Gd3ScO6 in R-3 | DFT-r2SCAN | volume at 300 K 14.81 Å³/atom | density at 300 K 6.87 g/cm³ | static bulk modulus 150 GPa | bulk modulus at 0 K 146 GPa | bulk modulus at 300 K 145 GPa | heat capacity at constant pressure at 300 K 206 J/(mol K)
Sc3Ru2Cu in Cmmm | DFT-r2SCAN | energy above hull 3 meV/atom | cohesive energy 5.29 eV/atom | states at Fermi level 0.41 per eV per atom | unenhanced Sommerfeld coefficient 5.76 mJ/(mol K²) | density 6.74 g/cm³